Computed values

1T-HfS2 [#164], chlorine substitutional on sulfur, in the growth that favours it most by r2SCAN+rVV10 with HSE06 band edges (remark: further charges may be stable) => defect formation energy at mid-gap -0.40 eV
ZrIrCoAl [#216], +1.2% biaxial strain in the (001) plane by vdW-DF-cx => computed band-gap energy 0.0 eV
JBW-type SiO2, fluorine substitutional on oxygen (site 2 of 4), 1 in 24 by GW (G₀W₀@r2SCAN) (remark: doubtful: the cell's symmetry or starting geometry may have kept it from a lower structure) => computed largest eigenvalue gap in the neighborhood of the Fermi level 4.602 eV, computed energy of the lowest unoccupied state relative to the highest occupied state 4.602 eV; vs measured: undoped SiO2 (amorphous): band gap = 8.9 eV (approximate)
perovskite CdVO3 by r2SCAN+U => effective mass of holes in the c direction 3.4 m_e, b-axis hole effective mass 3.4 m_e, a-axis hole effective mass 3.7 m_e
ordered SnTe0.25S0.75 [#6] by r2SCAN and r2SCAN+rVV10 (remark: signs depend on the cell's orientation) => electro-optical coefficient r33 -11.6 pm/V, electro-optical coefficient r11 8.57 pm/V, electro-optical coefficient r21 3.87 pm/V, electro-optical coefficient r13 -2.70 pm/V, electro-optical coefficient r23 -2.48 pm/V, electro-optical coefficient r62 2.28 pm/V
Y6VBi2 [#189] by r2SCAN+rVV10 => modulus of the V atomic spin moment with SO coupling 2.66 μ_B, net spin moment with SOC 0.16 μB per formula unit
GeS(001) (Pnma)/GeTe(11-20) (R3m) interface by r2SCAN+rVV10 with HSE06 band edges => band offset CBM(GeS) − CBM(GeTe) 0.66 eV
Pt9ZnAl2 [#123] by DFT-r2SCAN => CIE L* 83, colour parameter a* -4, b* (CIELAB color) -3, C* value in CIELAB color space 5
Sc2Te [#186] by DFT-HSE06 => bulk modulus B 60 GPa
Mg3N2 [#194], at 600 K by DFT-r2SCAN => phonon frequency at which cumulative κ_lat reaches 50% of the total 134 1/cm, phonon frequency at which cumulative κ_lat reaches 90% of the total 374 1/cm
Fe7Co [#229] by DFT-r2SCAN => mass density 8.09 g/cc
NaCdIn2 [Cmcm] by DFT-r2SCAN => average net Bader charge per Na atom 0.82 e, average net Bader charge per Cd atom -0.38 e, average net Bader charge per In atom -0.22 e
Ag4MgMo2Te8O24 [#1] by r2SCAN+U => average electron effective mass 7.10 m_e
Al2Ge2O7 [#15], at 300 K by DFT-r2SCAN => median heat-carrier MFP 110 nm, median heat-carrier speed 3.6 km/s, median τ of heat-carrying phonons 29 ps
BSi2As [#122], at 4.5 GPa by DFT-r2SCAN (remark: without LO-TO splitting) => highest optical phonon frequency at Γ 791 1/cm
Hf2ON2 [P1] by r2SCAN shifted to the HSE06 gap => energy at which direct absorption first reaches 1 per micrometre 3.68 eV, computed excess of the optical onset over the energy gap 0.66 eV, energy at which direct absorption first reaches 10 per micrometre 4.09 eV, 589 nm absorption coefficient due to k-conserving transitions 0.00 per μm, ideal solar cell efficiency for a 0.5 μm thick absorber with direct absorption only 1.0 %